First-principles data

1. alpha-SrSiO3 in C2/c, H interstitial, in the growth that favours it most: r2SCAN with HSE06 band edges ΔE_f(q = +1) with the Fermi energy at the VBM -2.07 eV, ΔE_f(q = 0) with the Fermi energy at the VBM 2.92 eV, ΔE_f(q = -1) with the Fermi energy at the VBM 6.45 eV
2. 3R-CuAlO2, N incorporated on the O sublattice, in the growth that favours it most: r2SCAN with HSE06 band edges (remark: further charges may be stable) ΔE_f(q = -1) with the Fermi energy at the VBM 4.97 eV
3. K4(H2P2O7)2·H2O in C2/c, O vacancy, site 4e at 0 0.5 0.25, in the growth that favours it most: r2SCAN with HSE06 band edges (remark: further charges may be stable) ΔE_f(q = +2) with the Fermi energy at the VBM -3.92 eV, ΔE_f(q = 0) with the Fermi energy at the VBM 1.15 eV
4. cubic Y2O3, H interstitial, in the growth that favours it most: r2SCAN with HSE06 band edges ΔE_f(q = +1) with the Fermi energy at the VBM -1.97 eV, ΔE_f(q = -1) with the Fermi energy at the VBM 4.79 eV
5. monoclinic Ti3O3N2 in Cm, N vacancy, site 2a at 0.82 0 0.06, in equilibrium with the phases into which the crystal would decompose: r2SCAN with HSE06 band edges (remark: further charges may be stable) ΔE_f(q = +3) with the Fermi energy at the VBM -4.58 eV, ΔE_f(q = +2) with the Fermi energy at the VBM -1.73 eV
6. tetragonal La2Cu2O2TeS in P4mm, Mn incorporated on the Cu sublattice, in the growth that favours it most: r2SCAN with HSE06 band edges ΔE_f(q = 0) with the Fermi energy at the VBM 1.45 eV, ΔE_f(q = -1) with the Fermi energy at the VBM 3.44 eV, ΔE_f(q = -2) with the Fermi energy at the VBM 5.81 eV
7. tetragonal Ga2SbAs in I-42d, O incorporated on the As sublattice, in the growth that favours it most: r2SCAN+rVV10 with HSE06 band edges ΔE_f(q = +1) with the Fermi energy at the VBM 2.06 eV, ΔE_f(q = 0) with the Fermi energy at the VBM 2.52 eV, ΔE_f(q = -1) with the Fermi energy at the VBM 2.71 eV, ΔE_f(q = -2) with the Fermi energy at the VBM 4.08 eV, ΔE_f(q = -3) with the Fermi energy at the VBM 5.58 eV
8. BaGa2Se4 in Cccm, Ga on Se's site, site 8k at 0.25 0.25 0.16, in the growth that favours it most: r2SCAN+rVV10 with HSE06 band edges (remark: further charges may be stable) ΔE_f(q = +3) with the Fermi energy at the VBM -0.44 eV, ΔE_f(q = +2) with the Fermi energy at the VBM 0.09 eV, ΔE_f(q = +1) with the Fermi energy at the VBM 0.64 eV, ΔE_f(q = 0) with the Fermi energy at the VBM 2.49 eV, ΔE_f(q = -1) with the Fermi energy at the VBM 4.57 eV, ΔE_f(q = -2) with the Fermi energy at the VBM 7.39 eV
9. Ag2ScInO4 in P-3m1, Zr on Sc's site, in equilibrium with the phases into which the crystal would decompose: r2SCAN with HSE06 band edges (remark: further charges may be stable) ΔE_f(q = +1) with the Fermi energy at the VBM -0.68 eV, ΔE_f(q = 0) with the Fermi energy at the VBM 1.45 eV
10. orthorhombic SrAl2S4 in Fddd, La incorporated on the Sr sublattice, site 8a at 0.12 0.12 0.12, in the growth that favours it most: r2SCAN with HSE06 band edges (remark: further charges may be stable) ΔE_f(q = +1) with the Fermi energy at the VBM -2.85 eV
11. trigonal Y2ScN3 in P-3m1, H interstitial, in the growth that favours it most: r2SCAN with HSE06 band edges ΔE_f(q = +1) with the Fermi energy at the VBM -0.09 eV, ΔE_f(q = 0) with the Fermi energy at the VBM 0.90 eV
12. tungstenite (WS2) in P6_3/mmc, Hf incorporated on the W sublattice, in the growth that favours it most: r2SCAN+rVV10 with HSE06 band edges ΔE_f(q = +1) with the Fermi energy at the VBM 2.44 eV, ΔE_f(q = 0) with the Fermi energy at the VBM 1.61 eV, ΔE_f(q = -1) with the Fermi energy at the VBM 1.95 eV, ΔE_f(q = -2) with the Fermi energy at the VBM 2.77 eV
13. chalcopyrite ZnSnP2 in I-42d, Zn on Sn's site, in the growth that favours it most: r2SCAN with HSE06 band edges (remark: further charges may be stable) ΔE_f(q = -1) with the Fermi energy at the VBM 1.97 eV, ΔE_f(q = -2) with the Fermi energy at the VBM 2.20 eV
14. cubic Ag3Sn2Ge3P6 in I-43m, S incorporated on the P sublattice, in the growth that favours it most: r2SCAN with HSE06 band edges (remark: further charges may be stable) ΔE_f(q = +1) with the Fermi energy at the VBM 1.00 eV, ΔE_f(q = -1) with the Fermi energy at the VBM 1.90 eV
15. hafnon (HfSiO4), N incorporated on the O sublattice, in the growth that favours it most: r2SCAN with HSE06 band edges ΔE_f(q = +2) with the Fermi energy at the VBM 0.26 eV, ΔE_f(q = +1) with the Fermi energy at the VBM 1.21 eV, ΔE_f(q = 0) with the Fermi energy at the VBM 2.33 eV, ΔE_f(q = -1) with the Fermi energy at the VBM 4.94 eV
16. tetragonal Sc2WO6 in P4_2/mnm, Mg incorporated on the Sc sublattice, in the growth that favours it most: r2SCAN with HSE06 band edges (remark: further charges may be stable) ΔE_f(q = 0) with the Fermi energy at the VBM 1.76 eV, ΔE_f(q = -1) with the Fermi energy at the VBM 2.41 eV
17. wolframite-type GaTaO4 in P2/c, O vacancy, site 4g at 0.23 0.11 0.92, in the growth that favours it most: r2SCAN with HSE06 band edges ΔE_f(q = +2) with the Fermi energy at the VBM -4.80 eV, ΔE_f(q = +1) with the Fermi energy at the VBM -1.07 eV, ΔE_f(q = 0) with the Fermi energy at the VBM 2.43 eV, ΔE_f(q = -1) with the Fermi energy at the VBM 7.16 eV, ΔE_f(q = -2) with the Fermi energy at the VBM 12.00 eV
18. tetragonal Ba13Sn8Si6As22 in I-42m, Ba vacancy, site 16j at 0.13 0.37 0.58, in the growth that favours it most: r2SCAN+rVV10 with HSE06 band edges ΔE_f(q = 0) with the Fermi energy at the VBM 1.84 eV, ΔE_f(q = -1) with the Fermi energy at the VBM 1.87 eV, ΔE_f(q = -2) with the Fermi energy at the VBM 1.98 eV
19. clinoenstatite (MgSiO3), O self-interstitial, in the growth that favours it most: r2SCAN with HSE06 band edges (remark: further charges may be stable) ΔE_f(q = 0) with the Fermi energy at the VBM 3.46 eV, ΔE_f(q = -1) with the Fermi energy at the VBM 6.13 eV, ΔE_f(q = -2) with the Fermi energy at the VBM 9.36 eV
20. monoclinic Na2Sb4O7 in C2/c, Sn incorporated on the Sb sublattice, site 8f at 0.14 0.25 0.68, in the growth that favours it most: r2SCAN with HSE06 band edges ΔE_f(q = 0) with the Fermi energy at the VBM 1.70 eV, ΔE_f(q = -1) with the Fermi energy at the VBM 3.11 eV
21. monoclinic Tl3BSe3 in P2_1/m, Se on the Tl site, site 4f at 0.27 0.56 0.67, in the growth that favours it most: r2SCAN+rVV10 with HSE06 band edges (remark: further charges may be stable) ΔE_f(q = +1) with the Fermi energy at the VBM 0.90 eV, ΔE_f(q = 0) with the Fermi energy at the VBM 2.13 eV
22. Cd2SnSiAs4 in I-4, Sn on Cd's site, site 2a at 0 0 0, in the growth that favours it most: r2SCAN+rVV10 with HSE06 band edges ΔE_f(q = +2) with the Fermi energy at the VBM -0.49 eV, ΔE_f(q = +1) with the Fermi energy at the VBM 0.41 eV, ΔE_f(q = 0) with the Fermi energy at the VBM 1.31 eV
23. monoclinic CsH5P2O6 in C2/c, H vacancy, site 8f at 0.19 0.43 0.4, in equilibrium with the phases into which the crystal would decompose: r2SCAN with HSE06 band edges (remark: By its imaginary polar vibration the perfect crystal would distort at 0 K, and these numbers are for the undistorted form) ΔE_f(q = +1) with the Fermi energy at the VBM 0.97 eV, ΔE_f(q = 0) with the Fermi energy at the VBM 2.98 eV, ΔE_f(q = -1) with the Fermi energy at the VBM 4.78 eV
24. HfO2 in Pca21, interstitial Mg, in the growth that favours it most: r2SCAN with HSE06 band edges (remark: further charges may be stable) ΔE_f(q = +2) with the Fermi energy at the VBM -4.93 eV